At the r2SCAN meta-GGA level, tetragonal FrY(BH4)4 (space group I41/a, #88) shows an electron mass (in the ab plane) of 3.1 m_e and an electron mass (along c) of 1.4 m_e.